Computed values

Formula, Symmetry, System, Method, Result
bilayer of La2PI2, -, -, r²SCAN+rVV10, separation energy per unit area 0.214 J m-2; tangential stiffness 8.0 GPa/nm; gap between the layers' outermost nuclei 3.433 Å
CrP2O6, C2/c, -, r²SCAN+U, V/N 12.8 A^3/atom
Zn2SnGeN4, #82, -, r2SCAN, Fröhlich α (electrons) 0.324; electron polaron stabilization energy 25 meV; polaron-renormalized electron effective mass 0.14 m0; Fröhlich electron-phonon coupling parameter for holes 0.912; E_bind of the hole polaron 72 meV; effective mass of the hole polaron 1.7 m0
TiTa2O6, #136, -, "HSE06, on the structure from r²SCAN+U", ε∞ 8.27
K2Li2PtO4, #12, "+1% uniaxial strain along [001], other dimensions held", PBEsol, calculated minimum vertical band gap 1.386 eV
Ca3YZr2As6, C2/m, -, r2SCAN, elastic constant C46 19.5 GPa
SrMn(BO3)2, #148, at 300 K, r²SCAN+U, lattice thermal conductivity κL 9.2 W/(m K); lattice thermal conductivity κ_pure of isotopically pure material 9.2 W/(m K); phonon thermal conductivity κph in grains of size 100 nm 6.0 W/(m K); thermal diffusivity due to phonons 3.8 mm²/s; CV 2.39 MJ/(m³ K); anharmonic phonon line width in % of frequency (heat-capacity-weighted average) 1.2
Ti2RhPdAl2, #187, -, r2SCAN, titanium 3d occupation number per atom 2.9; band center ε_3d − EF of occupied Ti states -1.81 eV; rhodium 4d occupation number per atom 8.4; band center ε_4d − EF of occupied Rh states -3.12 eV; palladium 4d occupation number per atom 9.3; band center ε_4d − EF of occupied Pd states -4.17 eV
CaLaSn, #139, -, r2SCAN, number of electrons per f.u. not assigned to any atom 0.30
IrIn2, #70, -, r2SCAN, total magnetic moment per atom 0.00 μ_B/atom
β-Ga2O3 (100) with a RhGe overlayer, -, -, r2SCAN, interface energy E_int 1.98 J m-2
FeP2, #140, -, HSE06, lowest ω_opt(Γ) (< 0 if imaginary) 157.6 1/cm